Calculations on cubic Al(111) grown on cubic Na2S(111) with r2SCAN+rVV10 yield a shortest nearest-neighbor distance across the interface of 2.46 Å and an interface dipole of 2.23 eV.

Calculations on SiO2(101) (P41212)/tetragonal Mg2NF(100) with r2SCAN+rVV10 with HSE06 band edges yield a valence-band offset (film minus the substrate) of -2.57 eV and a conduction-band offset (film minus the substrate) of 1.32 eV.

Calculations on melt-quenched amorphous GeSiTeSe (atomic ratio Ge:Si:Te:Se = 26:18:19:37) with r2SCAN+rVV10 (remark: a learned potential made the glass) yield a cv (harmonic, 500 K) of 0.313 J/g·K and a cv (harmonic, 600 K) of 0.315 J/g·K.

Calculations on LuCoF6 (R-3) with PBEsol+U yield a net spin moment of 0.50 μB per atom.

With HSE06, we obtain for a vacancy of O next to a vacancy of O in alpha-Al2O3 (R-3c) an E_bind for p-type limit, EF = Ev (positive if bound) of -0.67 eV, an E_bind for EF = Ev + Eg/2 (positive if bound) of 0.62 eV and an E_bind for neutral defects (positive if bound) of 0.37 eV.

Calculations on SnSbSe3 (R3m) with r2SCAN+rVV10 yield a mean Bader charge on tin atoms of 1.05 e, a mean Bader charge on antimony atoms of 0.97 e and a mean Bader charge on selenium atoms of -0.67 e.

With LDA, we obtain for LaInAlSn (Pmmm) (remark: doubtful) a DOS near EF (about ±0.2 eV) of 0.601 states/eV per atom and an average vF of 5.545 10⁵ m/s.

Calculations on Cd2Hg2SeS2Te (Pm) (+2% uniaxial strain along [010]) with optB88-vdW (remark: without LO-TO splitting) yield a top zone-centre optical mode of 246 1/cm.